Calculated properties

| Formula | Symmetry | Case | Functional | Remark | Result |
|---|---|---|---|---|---|
| Hf4VN4 (hafnium vanadium nitride) | I4/m, No. 87 | - | DFT (r2SCAN) | - | paramagnetic Curie temperature θ_p 558 K |
| chalcopyrite AgGaS2 | I-42d | interstitial S | r²SCAN with HSE06 band edges | - | spectral width of the emission at T = 300 K (e⁻ capture, initial q = +1) 0.26 eV |
| CaMg2Bi2 | P-3m1 | - | phonons at Γ and the response to a field (r²SCAN) | - | static dielectric constant used in AMSET 17.1; effective polar-mode energy E_po 24 meV |
| Sr-Be compound SrBe13 | Fm-3c, No. 226 | - | DFT (r2SCAN) | - | resistivity temperature coefficient α at 300 K 0.57 % per K; resistivity ρ at T = 77 K 0.44 μΩ cm; lowest 8 nm nanowire resistivity among the three axes at 300 K 58 μΩ cm; current-weighted electron mean free path at 300 K 22 nm; Drude momentum relaxation time at 300 K 34 fs; electronic thermal conductivity κ_e at 300 K estimated using the Wiedemann-Franz law 43 W/(m·K) |
| Rb2LiGdCl6 (rubidium lithium gadolinium chloride) | Fm-3m, No. 225 | - | r²SCAN+rVV10 shifted to the HSE06 gap | - | absorption threshold for vertical transitions at α = 10 μm⁻¹ 7.36 eV; optical absorption coefficient for vertical transitions at a wavelength of 589 nm 0.00 per μm; theoretical maximum power conversion efficiency of a 0.5 μm thick solar cell from direct absorption 0.0 % |
| Cd5HgS4Se2 | P3m1, No. 156 | - | SevenNet-0 (machine-learned potential) | - | formation enthalpy -0.55 eV per atom |
| ordered Sr0.2Ca0.8S | C2/m, No. 12 | neutral point defect V_Ca (site 2 of 2), 30-atom simulation cell, with respect to the elemental phases | MACE-MPA-0 (machine-learned potential) | - | defect formation enthalpy ΔH_f 5.79 eV |
| (1 0 1) dysprosium oxysulfate surface | C2/c, No. 15 | - | DFT (r2SCAN) | - | surface energy γ 0.84 J/m² |
| Pt3AgB | P-6m2 | - | DFT (r2SCAN) | - | V/N 14.6 Å³/atom |
| Ti-Cr compound Ti7Cr6 | C2/m, No. 12 | - | DFT (r2SCAN) | - | formation enthalpy 0.15 eV per atom |
| SrFeGe (strontium iron germanide) | P4/nmm, No. 129 | - | r²SCAN+rVV10 | - | formation enthalpy -0.33 eV per atom |
| Sr2Sb2O2Se3 | C2/m | - | r²SCAN shifted to the HSE06 gap | - | static refractive index n(0) 3.20; electronic contribution to the dielectric constant 10.2; refractive index at 589 nm 4.66; long-wavelength refractive-index anisotropy 1.356; optical anisotropy Δn (589 nm) 3.529; absorption threshold for vertical transitions at α = 1 μm⁻¹ 1.28 eV |
| Ag5Bi2Br12 (silver bismuth bromide) | P-1, No. 2 | - | r²SCAN+rVV10 | - | calculated VBM–CBM gap 0.00 eV |
| Ca-Au-Ga compound Ca3Au2Ga7 | R-3m, No. 166 | - | DFT (r2SCAN) | - | shear modulus of elasticity 34.6 GPa; Young's modulus 88.9 GPa; Poisson ratio 0.28; crystal density 7.06 g/cc; bulk modulus B 68.5 GPa; universal anisotropy index (5G_V/G_R + K_V/K_R − 6) 0.19 |
| Co-Fe-Ga compound Co2FeGa | Fm-3m, No. 225 | - | DFT-PBEsol | - | spin moment per Co atom 1.20 Bohr magnetons; spin moment per Fe atom 2.73 Bohr magnetons |
| thorium monoantimonide | Pm-3m, No. 221 | - | r²SCAN+rVV10 | - | C11 160 GPa; C12 47.2 GPa; C44 34.1 GPa |
| MnV2O5 (manganese vanadium oxide) | Cmcm, No. 63 | - | r²SCAN+U | - | highest magnetic moment on any atom 3.94 Bohr magnetons; net magnetization 0.00 T; energetic preference for ferromagnetism over the lowest-lying alternative ordering -12.4 meV per magnetic atom |
| K2HgTiO4 (potassium mercury titanium oxide) | C2, No. 5 | - | hybrid DFT (HSE06) | - | calculated VBM–CBM gap 3.84 eV |
| Ce-Cu-Zn compound CeCu2Zn3 | P6/mmm, No. 191 | (10-11) slab, terminated by a half-occupied layer of Zn, with Cu beneath | DFT (r2SCAN) | - | half the trace of the surface stress tensor (tensile positive) 0.4 N/m |
| InGaSb2 (112) [P-4m2] [zincblende (110)]/InAs (110) [F-43m], coincidence cell 2 | - | - | r²SCAN+rVV10 with dielectric-dependent hybrid r²SCAN band edges | not checked against measurements | VBO (film relative to the substrate) 0.69 eV; CBO (film relative to the substrate) 0.46 eV |
| CdCo3S4 (cadmium cobalt sulfide) | P3m1, No. 156 | - | r²SCAN+rVV10 | - | crystal density 4.43 g/cc; ΔE vs. competing phases 70 meV atom⁻¹; cohesive energy E_c 4.07 eV per atom |
| ordered Fe2Sb0.5As0.5 | Imma, No. 74 | - | DFT (r2SCAN) | - | density of states within about 0.4 eV of the Fermi energy 0.497 states/eV per atom; spin polarization near the Fermi level -28.21 %; maximum local spin moment 2.990 Bohr magnetons |
| AgCu2AlS4 | I-42m | - | PET-OMat-S (machine-learned potential) | - | lowest zone-center optical phonon frequency (negative if imaginary) 62.94 cm⁻¹ |
| double perovskite La2NiRuO6 | - | start: r²SCAN | G0W0@r²SCAN | - | exchange splitting of the conduction band minimum from G0W0 on top of r2SCAN 1.02 eV; energy separation between the spin-up and spin-down valence band maxima in single-shot GW starting from r2SCAN 0.54 eV |